Compound	Symmetry	Method	Remark	Result
PbInPuCl6	P-31c	r2SCAN+U	-	unit cell volume (18 atoms) 619.7 Å³
In8As7Sb	R3, no. 146	r²SCAN	-	unit-cell volume (hexagonal axes) 1287 Å³; number of atoms in the cell 48; volume per atom 26.81 Å³
Sn2P2S6	Pc, no. 7	RPBE	it relaxed far from the starting structure	unit-cell volume 728.2 Å³; number of atoms in the cell 20
Be4OF6	C2, no. 5	r²SCAN	-	unit cell volume (44 atoms) 422.4 Å³
Ca2LaAuSe4	Cmmm, no. 65	r²SCAN	-	cell volume 425.1 Å³; number of formula units Z 2; volume per atom 26.57 Å³
Sn5SSe2Te2	Imm2	PET-MAD-S 1.6 (machine-learned potential)	-	unit cell volume 591.0 Å³; number of formula units Z 2; volume per atom 29.55 Å³
NpRh2Si2	I4/mmm, no. 139	LDA	-	unit cell volume (10 atoms) 155.6 Å³
Ta2Co5NiAl4	I4/mmm, no. 139	OFR2	-	unit cell volume 289.9 Å³; number of atoms in the cell 24
K2RbBiCl6	Fm-3m, no. 225	LAK	-	cell volume 1517 Å³; number of atoms in the cell 40
RuNi	R-3m	MACE-MPA-0 (machine-learned potential)	-	cell volume V (hexagonal axes, Z = 3) 75.55 Å³
ZnIn2SnN4	Pm, no. 6	HSE06	-	unit-cell volume (8 atoms) 116.1 Å³
C4F4S3	P-1, no. 2	HSE06+D3(BJ)	doubtful: the cell isn't fully relaxed	unit-cell volume (Z = 2) 362.7 Å³
KNaS	Pnma, no. 62	PBE	-	unit-cell volume 308.4 Å³; number of atoms in the cell 12; volume per atom 25.70 Å³
KSrHgBi	F-43m, no. 216	PBEsol	-	unit cell volume (Z = 4) 527.5 Å³
Li2SnSTe2	P3m1	r²SCAN	-	unit cell volume (6 atoms) 144.5 Å³; volume per atom 24.09 Å³
Cu3AlTe4	I-42m, no. 121	PET-OMat-S (machine-learned potential)	-	volume of the conventional unit cell 426.4 Å³; number of atoms in the cell 16
Sn7SiC4Ge4	Cm, no. 8	r²SCAN	-	cell volume 665.5 Å³; number of formula units Z 2
Sc4Ge7Cl	Cmcm	r2SCAN+rVV10	-	cell volume V 881.8 Å³; number of atoms in the cell 48
IrNiCuAl3	Cmcm, no. 63	PET-OMat-S (machine-learned potential)	-	volume of the conventional unit cell (Z = 4) 322.5 Å³
Ba3Sr	Pm-3m, no. 221	MACE-MPA-0 (machine-learned potential)	-	unit-cell volume 243.5 Å³; number of formula units Z 1
TaWN2	Pmn21, no. 31	PBEsol	-	unit-cell volume 97.23 Å³; number of formula units Z 2
NbNi	P4/nmm, no. 129	MS-PBEl	-	unit-cell volume (4 atoms) 57.22 Å³; volume per atom 14.31 Å³
CdMg3Se4	Pmm2, no. 25	HSE06	-	conventional cell volume 215.3 Å³; number of formula units Z 1
Ni4In3Sn3	P3m1, no. 156	PBEsol	-	cell volume V 182.6 Å³; number of atoms in the cell 10
NaIO3	Pnma	r²SCAN	-	unit cell volume (20 atoms) 295.6 Å³; volume per atom 14.78 Å³
TiAl7	P2/m, no. 10	PBEsol	-	cell volume (Z = 1) 128.6 Å³
Co3MnSe4	P-3m1	r2SCAN+rVV10	-	cell volume (8 atoms) 130.4 Å³
lautite (CuAsS)	Pnma	PBEsol	-	volume of the unit cell (Z = 4) 226.4 Å³; volume per atom 18.87 Å³
Sn3SiO8	C222, no. 21	r²SCAN	-	unit cell volume 293.2 Å³; number of formula units Z 2
Ru2PtNi	P3m1	r²SCAN	-	cell volume V 53.60 Å³; number of atoms in the cell 4; volume per atom 13.40 Å³
LiBeAs	P4/nmm, no. 129	vdW-DF-C09	doubtful: the cell isn't fully relaxed	cell volume 86.59 Å³; number of atoms in the cell 6
As3N	R-3m, no. 166	r2SCAN+rVV10	-	volume of the conventional unit cell (hexagonal axes, 24 atoms) 463.2 Å³